First-principles data

* MgCd3S4 (P-43m), Li on Mg's site, in the growth that favours it most: r²SCAN+rVV10 with HSE06 band edges formation energy at the VBM for charge state +1 0.87 eV, formation energy at the VBM for charge state 0 1.20 eV, formation energy at the VBM for charge state -1 1.70 eV
* Fr2HgF6 (francium mercury fluoride) (Fm-3m, no. 225): DFT-HSE06 theoretical smallest direct gap 2.63 eV, theoretical electronic band gap Eg with SOC included 2.54 eV
* W-Pt-Pd compound W2Pt3Pd (Pmm2, no. 25), (110) surface plane, 9.0 Å slab: r²SCAN+rVV10 work function Φ 5.37 eV
* YAl3N4 (yttrium aluminum nitride) (Cm, no. 8): DFT-HSE06 theoretical smallest direct gap 4.28 eV
* Sr-Y-Pt compound SrY2Pt9 (R-3m, no. 166): DFT-r2SCAN interband contribution to ε2 at 0.5 eV 76, interband contribution to ε2 at 0.75 eV 52, interband contribution to ε2 at 1 eV 36, interband contribution to ε2 at 1.25 eV 41, interband contribution to ε2 at 1.5 eV 33, interband contribution to ε2 at 2 eV 24
* NaCa2ScBr8 (sodium calcium scandium bromide) (P2/m, no. 10): r²SCAN+rVV10 average Bader charge of Na 0.88 e, average Bader charge of Ca 1.57 e, average Bader charge of Sc 1.95 e, average Bader charge of Br -0.75 e
* Ba2TiTaO6 (barium titanium tantalum oxide) (Fm-3m, no. 225): DFT-r2SCAN root-mean-square band velocity at EF 3.84 10⁵ m/s, ħω_p,a 2.70 eV, plasma frequency ωp along b 2.70 eV, plasma frequency ωp along c 2.70 eV
* CdHgZn2Te3Se (Cm): DFT-PBEsol (remark: doubtful: the gap is so narrow that the bands may be inverted) reciprocal of the direction-averaged inverse hole effective mass 0.077 mₑ
* K2NaAlBi2 (Ibam): r²SCAN+rVV10 electric field gradient Vzz at Bi -37.6 ×10²¹ V/m², (Vxx − Vyy)/Vzz at the Bi site 0.03, magnitude of e²qQ/h at the Bi site 384 MHz, highest NQR transition frequency for Bi 64.0 MHz
* Ba3CS (R3m, no. 160): DFT-r2SCAN E_f -0.97 eV per atom
* K2Fe2(SO4)3 (P212121, no. 19): r²SCAN+U ΔE_hull 0.0 meV atom⁻¹, ρ 3.17 g/cm³
* Pt-Cu-Au compound PtCu5Au4 (P4/mmm, no. 123): DFT-r2SCAN electron occupation of the 5d subshell per platinum atom 9.2, DOS-weighted average of E − EF over occupied Pt 5d states -3.05 eV, electron occupation of the 3d subshell per copper atom 9.8, DOS-weighted average of E − EF over occupied Cu 3d states -2.50 eV, electron occupation of the 5d subshell per gold atom 9.7, DOS-weighted average of E − EF over occupied Au 5d states -4.87 eV
* calcium ferrite-type magnesium aluminate (Pnma, no. 62): r²SCAN+U, scaled to measurement r2SCAN+U-derived photon energy of Mn(II) emission 1.98 eV
* TaPtTe5 (tantalum platinum telluride) (Cmcm, no. 63): r²SCAN+rVV10 colour parameter L* 71, a* -1, b* 3, C*ab 3
* Sr4MgZn (P4/mmm), (101) surface, ending in Sr over Sr and MgZn: DFT-r2SCAN work function Φ 2.68 eV
* Y-Ag-Ga compound Y6Ag5Ga (Cmmm, no. 65): DFT-r2SCAN E_f -0.39 eV per atom
* Fe7Al2 (P-3m1): DFT-r2SCAN E_f -0.16 eV per atom
* CrGeS3 (P21/m, no. 11): r²SCAN+rVV10 electron occupation of the 3d subshell per chromium atom 4.7, chromium 3d band centre (filled states only, valence band top at zero) -2.65 eV, electron occupation of the 4s subshell per germanium atom 1.5, germanium 4s band centre (filled states only, valence band top at zero) -8.25 eV, electron occupation of the 4p subshell per germanium atom 2.1, electron occupation of the 3p subshell per sulfur atom 4.5
* KFeP2O7 (P21/c): r²SCAN+U net magnetization 0.00 Bohr magnetons per atom
* Sc6N7 (scandium nitride) (P-3m1, no. 164), element: Sc: r²SCAN, with a core hole average Sc 2p3/2 core-electron binding energy (CEBE) in the core-hole approach 398.78 eV, site-to-site spread in Sc 2p3/2 binding energy (max − min) 0.36 eV
* Ti3HfC2N2 (Cmmm, no. 65): DFT-PBEsol bulk modulus B0 275 GPa
* C3H10N10O2 (P-1, no. 2): r²SCAN+rVV10 electron effective mass 22.00 mₑ
* ScInSeS (R3m, no. 160): DFT-r2SCAN maximum thickness-shear electromechanical coupling coefficient k² 14.3 %, thin-film piezo coefficient e31f (max.) 0.95 C m⁻², maximum thin-film energy harvesting figure of merit 1.3 GPa
* MgSnO2 (I4mm): DFT (LDA) volume 16.3 Å3/atom
* Hf-Zr-Co-Ir compound HfZrCoIr (F-43m, no. 216): DFT-r2SCAN unscreened free-electron (Drude) plasma energy 4.06 eV, energy of the lowest-lying plasmon 14.98 eV, solar absorptance of an opaque sample 49 %, luminous transmittance T_lum for a 10 nm thin film 29 %, interband ε2 averaged over 800–2500 nm 29
* Tl2NdTbSe4 (thallium neodymium terbium selenide) (P2/m, no. 10): r²SCAN+rVV10 shifted to the HSE06 gap (remark: 4f levels left out) theoretical energy difference ΔE (absorption onset minus band gap) 1.10 eV, direct absorption onset at α = 10 μm⁻¹ 3.46 eV, α at 589 nm (direct transitions only) 0.027 per μm, ideal solar cell efficiency η (thickness L = 0.5 μm, direct absorption) 5.6 %
* ZrNb5C6 (zirconium niobium carbide) (C2/m, no. 12): DFT (LDA) E_f -0.69 eV per atom
* La2PtGa7 (P-4m2): DFT-r2SCAN unscreened free-electron (Drude) plasma energy 3.53 eV, lowest unscreened intraband plasma energy over electric-field directions 2.57 eV, energy of the lowest-lying plasmon 13.57 eV, plasmonic quality factor −ε1/ε2 at 633 nm 0.24, solar absorptance of an opaque sample 37 %, luminous transmittance T_lum for a 10 nm thin film 17 %
* SnZrPtSTe4Se (Cm): DFT-r2SCAN volume 28.7 Å3/atom
* stillwellite-type strontium borophosphate(10-10), terminated by O (out of SrPO) over O, SrP (out of SrPO) and O, from the bulk band edges: DFT-HSE06 surface IP 8.25 eV
* V-Ni compound VNi7 (Fm-3m, no. 225): DFT-r2SCAN average Bader charge of V 1.10 e, average Bader charge of Ni -0.16 e
* Cs2CaCuBr5 (cesium calcium copper bromide) (Cmc21, no. 36): r²SCAN+rVV10 effective mass of electrons along the crystallographic a axis 0.29 mₑ, electron effective mass along [001] 0.41 mₑ, electron effective mass along [010] 0.50 mₑ